Computed values

r2SCAN+rVV10 gives LuAuPb (F-43m) a unit cell volume (12 atoms) of 297.1 Å³.
PBE gives LiAu intermetallic (F$\bar{4}$3m, #216) a unit cell volume (8 atoms) of 207.9 Å³ and a volume per atom of 25.99 Å³.